Computed values

1. Ni4PdMn (#216): WC total spin moment 5.29 μB/formula unit
2. NpS2 (P4/nmm): r2SCAN meta-GGA (remark: another spin order may be lower) magnetic moment 3.79 μB per formula unit
3. Ti2ZrO6 (#62): HSE06 hybrid DFT net magnetic moment 0.00 μB per formula unit
4. PdMgF6 (#225): r2SCAN meta-GGA net magnetic moment 0.00 μB/formula unit
5. sodium zirconate (#12): r2SCAN meta-GGA total spin moment per formula unit 0.00 μB
6. GdMgSn (I4/mmm): r2SCAN meta-GGA magnetic moment 0.00 μB per formula unit
7. AgEuSeF (#129): LDA+U M_tot per f.u. 7.0 μB
8. UAgCsTe3 (#63): r2SCAN+rVV10 total spin moment 0.00 μB/formula unit
9. potassium tetrasilicate (#147): r2SCAN+rVV10 net moment 0.00 μB/formula unit
10. SnFe2Mn (#225): HLE17 (remark: not the ground state) net magnetic moment 7.8 μB per formula unit
11. Ru3Fe (#12): PBEsol+SOC (remark: not the ground state) magnetic moment 1.88 μB/formula unit
12. Fe8NiTe8 (#35): r2SCAN meta-GGA total spin moment 0.00 μB/formula unit